Crystal, Space group, Method, Result
RbCuThSeS2, No. 63, HSE06, unit-cell volume 676.6 Å³; number of atoms in the cell 24
AgZn2InS4, No. 121, r²SCAN+rVV10, unit-cell volume (16 atoms) 346.1 Å³
Li4RaSb2, R-3m, r2SCAN, unit-cell volume (hexagonal axes) 542.2 Å³; number of formula units Z 3; volume per atom 25.82 Å³
C7H4BrNS, No. 4, r²SCAN+D3(BJ), unit-cell volume 350.3 Å³; number of atoms in the cell 28